formula, space group, system, method, remark, result
C9H7Sb3, "P-1, no. 2", -, HSE06+D3(BJ), -, calculated band gap 0.00 eV
NaPb2PuCl8, "P2/m, no. 10", -, hybrid DFT (HSE06), -, calculated band gap 3.43 eV
ZnHg2Se3, P1, -, PET-OMat-S+D3(BJ) (machine-learned potential), -, shear modulus (Hill average) 18.65 GPa; Young's modulus (Hill average) 48.91 GPa; highest zone-centre vibration of the computed cell 236.8 cm⁻¹; Poisson's ratio (Hill average) 0.311; longitudinal speed of sound in a polycrystal 2.901 km/s; transverse speed of sound in a polycrystal 1.519 km/s
SrCa2O3, "P-3m1, no. 164", "(10-12) surface plane, SrCa2O3-terminated, with SrCa2O3 beneath", DFT (r2SCAN), -, surface energy 0.69 J/m²
Gd2Ta2O7Cl2, C2/m, -, DFT (r2SCAN), -, nearest neighbours (Ta–O) 1.90 Å; nearest neighbours (Gd–O) 2.32 Å; nearest neighbours (Gd–Cl) 2.84 Å
SrFePuN3, "P21/m, no. 11", -, r²SCAN shifted to the HSE06 gap, -, refractive index at 589 nm (at 39° from a) 2.53; refractive index at 589 nm (along b) 4.03; refractive index at 589 nm (at 50° from c) 4.66
Se in place of Si at the interface of NiSi(100) on Si(111), -, 1.3×10¹⁴ per cm², DFT (r2SCAN), an idealized interface; this method failed its lab check, electron barrier 0.28 eV; hole barrier 0.49 eV
BaZnCl4, "Pnna, no. 52", -, r²SCAN+rVV10, -, hole mass (along c) 2.0 m_e; hole mass (along b) 3.2 m_e; hole mass (along a) 5.8 m_e
Ru4Al3B2, "P4/mmm, no. 123", "neutral C interstitial, 36-atom cell, μ_i = μ_i(pure element)", PET-OMAD-S (machine-learned potential), -, formation energy 2.51 eV
VWIr6, P4/mmm, -, DFT (r2SCAN), -, interband ε2 (3 eV) 32; interband ε2 (5 eV) 12
Ti3Mo, "Immm, no. 71", -, DFT (PBEsol), -, bulk modulus 138 GPa
Zr5Co2Au, "I4/mcm, no. 140", -, DFT (r2SCAN), -, nearest neighbours (Zr–Co) 2.63 Å; nearest neighbours (Zr–Au) 2.87 Å
RhCu5, "Cmmm, no. 65", -, PET-MAD-S 1.6 (machine-learned potential), -, bulk modulus 149 GPa
LiCo2TeO6, "P1, no. 1", -, r²SCAN+U, -, field gradient Vzz (Li) 0.113 ×10²¹ V/m²; field gradient's asymmetry (Li) 0.42; quadrupole coupling size (Li) 0.109 MHz; highest NQR line (Li) 0.056 MHz; field gradient Vzz (Te) 2.43 ×10²¹ V/m²; field gradient's asymmetry (Te) 0.99
GdHg3, P63/mmc, (10-10) surface, DFT (PBEsol), -, work function 3.99 eV
Ti5Co, P63/mmc, -, DFT (r2SCAN), -, net magnetic moment 0.02 μB per atom
YFeOs, "Cmcm, no. 63", -, DFT (r2SCAN), -, largest atomic moment 2.88 μB; magnetisation 0.56 T; size of the spin polarisation at Fermi level 16 %; lead of parallel spins over the best other order 20 meV per magnetic atom
Ac2Au4ZnSi3, "P-4m2, no. 115", -, DFT (r2SCAN), -, "electrons per atom (filled shells, Zn 3d) 10; band centre from the Fermi level (filled shells, Zn 3d) -7.63 eV; electrons per atom (filled shells, Si 3p) 3.1; band centre from the Fermi level (filled shells, Si 3p) -3.48 eV"
Hf2Fe2Ge2C, C2/m, -, DFT (r2SCAN), -, mean Bader charge (Hf) 1.72 e; mean Bader charge (Fe) 0.24 e; mean Bader charge (Ge) -1.05 e; mean Bader charge (C) -1.81 e
La2BiTe, "I41/amd, no. 141", "(001) surface plane, 9.7 Å thick layer", optPBE-vdW, -, surface energy 0.55 J/m²
P41212 SiO2(001) on P42/nmc HfO2(001), -, -, r²SCAN+rVV10, -, work of separation 3.06 J/m²; shortest distance across 1.64 Å; interface dipole 1.27 eV
Sr2In7Si, "P-4m2, no. 115", -, DFT (r2SCAN), -, mean Bader basin volume (Sr) 22.8 Å³; mean Bader basin volume (In) 29.9 Å³; mean Bader basin volume (Si) 28.6 Å³
LiAlTe2, "I-42d, no. 122", "Co substitutional on Al, 1 out of 10", HISS, -, net spin moment of the cell 4 μB; largest spin moment on one atom 2.628 μB
Sr2Ag4SbAs3, "P-4m2, no. 115", -, DFT (r2SCAN), -, bulk modulus 64 GPa